orthorhombic strontium orthosilicate (Sr2SiO4) [Fddd, no. 70], 600 K by r²SCAN -> lattice thermal conductivity 2.4 W m-1 K-1, phonon thermal conductivity of the isotopically pure crystal 2.4 W m-1 K-1, lattice thermal conductivity including grain-boundary scattering (100 nm grains) 2.1 W m-1 K-1, lattice thermal diffusivity 0.96 mm²/s, isochoric heat capacity per unit volume 2.50 MJ/(m³ K), anharmonic phonon line width in % of frequency (heat-capacity-weighted average) 5.1
orthorhombic Cu2CoO3 [Pmmn, no. 59], 300 K by r2SCAN+U -> lattice thermal conductivity 14 W m-1 K-1, phonon thermal conductivity of the isotopically pure crystal 14 W m-1 K-1, lattice thermal conductivity including grain-boundary scattering (100 nm grains) 8.2 W m-1 K-1, lattice thermal diffusivity 4.3 mm²/s, isochoric heat capacity per unit volume 3.34 MJ/(m³ K), anharmonic phonon line width in % of frequency (heat-capacity-weighted average) 1.7
orthorhombic Ga2VO4 [Imma, no. 74], 300 K by r2SCAN+U -> lattice thermal conductivity 24 W m-1 K-1, phonon thermal conductivity of the isotopically pure crystal 24 W m-1 K-1, lattice thermal conductivity including grain-boundary scattering (100 nm grains) 11 W m-1 K-1, lattice thermal diffusivity 8.0 mm²/s, isochoric heat capacity per unit volume 2.99 MJ/(m³ K), anharmonic phonon line width in % of frequency (heat-capacity-weighted average) 1.1
AgMn2InS4 [I-42m], at 300 K by r²SCAN -> lattice thermal conductivity 2.3 W m-1 K-1, phonon thermal conductivity of the isotopically pure crystal 2.3 W m-1 K-1, lattice thermal conductivity including grain-boundary scattering (100 nm grains) 1.6 W m-1 K-1, lattice thermal diffusivity 1.4 mm²/s, isochoric heat capacity per unit volume 1.66 MJ/(m³ K), anharmonic phonon line width in % of frequency (heat-capacity-weighted average) 1.9
rhombohedral GdZnPO [R-3m, no. 166], 300 K by r²SCAN -> κ_L,a 9.9 W m-1 K-1, lattice contribution to the b-axis thermal conductivity 9.9 W m-1 K-1, lattice thermal conductivity κ_l in the c direction 5.4 W m-1 K-1
monoclinic Ca2Zn2P3 [C2/m, no. 12], 600 K by r²SCAN -> lattice thermal conductivity 1.6 W m-1 K-1, phonon thermal conductivity of the isotopically pure crystal 1.6 W m-1 K-1, lattice thermal conductivity including grain-boundary scattering (100 nm grains) 1.4 W m-1 K-1, lattice thermal diffusivity 0.79 mm²/s, isochoric heat capacity per unit volume 2.04 MJ/(m³ K), anharmonic phonon line width in % of frequency (heat-capacity-weighted average) 4.7
tetragonal MgHgS2 [I-42d, no. 122], 300 K by r²SCAN -> lattice thermal conductivity 1.2 W m-1 K-1, phonon thermal conductivity of the isotopically pure crystal 1.2 W m-1 K-1, lattice thermal conductivity including grain-boundary scattering (100 nm grains) 0.84 W m-1 K-1, lattice thermal diffusivity 0.75 mm²/s, isochoric heat capacity per unit volume 1.55 MJ/(m³ K), anharmonic phonon line width in % of frequency (heat-capacity-weighted average) 4.0
orthorhombic CuZnPdO4 [Imma, no. 74], 600 K by r²SCAN -> κ_L,a 11 W m-1 K-1, lattice contribution to the b-axis thermal conductivity 14 W m-1 K-1, lattice thermal conductivity κ_l in the c direction 8.7 W m-1 K-1
rhombohedral TlTbTe2 [R-3m, no. 166], 300 K by r2SCAN+rVV10 -> κ_L,a 1.4 W m-1 K-1, lattice contribution to the b-axis thermal conductivity 1.4 W m-1 K-1, lattice thermal conductivity κ_l in the c direction 1.2 W m-1 K-1
orthorhombic lanthanum indate [Pnma, no. 62], 300 K by r²SCAN -> κ_L,a 4.0 W m-1 K-1, lattice contribution to the b-axis thermal conductivity 3.9 W m-1 K-1, lattice thermal conductivity κ_l in the c direction 4.0 W m-1 K-1
monoclinic iron carbonate (FeCO3) [C2/c, no. 15], 300 K by r2SCAN+U -> κ_L,a 7.8 W m-1 K-1, lattice contribution to the b-axis thermal conductivity 7.2 W m-1 K-1, lattice thermal conductivity κ_l in the c direction 7.3 W m-1 K-1 [measured: FeCO3 (siderite, R-3c): thermal conductivity = 3 W/(m K) (polycrystal, 298 K), thermal conductivity = 3 W/(m K) (298 K, average of literature measurements, mostly 20-35 C)]
orthorhombic distrontium silicide, 300 K by r²SCAN -> κ_L,a 1.4 W m-1 K-1, lattice contribution to the b-axis thermal conductivity 1.6 W m-1 K-1, lattice thermal conductivity κ_l in the c direction 1.5 W m-1 K-1
tetragonal Ga2SeS2 [I4_1md, no. 109], 300 K by r2SCAN+rVV10 -> κ_L,a 4.4 W m-1 K-1, lattice contribution to the b-axis thermal conductivity 4.4 W m-1 K-1, lattice thermal conductivity κ_l in the c direction 4.1 W m-1 K-1
MgCrO4 [C2/m], at 300 K by r²SCAN -> lattice thermal conductivity 1.6 W m-1 K-1, phonon thermal conductivity of the isotopically pure crystal 1.6 W m-1 K-1, lattice thermal conductivity including grain-boundary scattering (100 nm grains) 1.6 W m-1 K-1, lattice thermal diffusivity 0.68 mm²/s, isochoric heat capacity per unit volume 2.39 MJ/(m³ K), anharmonic phonon line width in % of frequency (heat-capacity-weighted average) 6.9
huntite-type neodymium gallium borate, 600 K by r²SCAN -> κ_L,a 2.7 W m-1 K-1, lattice contribution to the b-axis thermal conductivity 2.7 W m-1 K-1, lattice thermal conductivity κ_l in the c direction 2.7 W m-1 K-1
beta-indium monoselenide, 600 K by r2SCAN+rVV10 -> κ_L,a 5.0 W m-1 K-1, lattice contribution to the b-axis thermal conductivity 5.0 W m-1 K-1, lattice thermal conductivity κ_l in the c direction 0.79 W m-1 K-1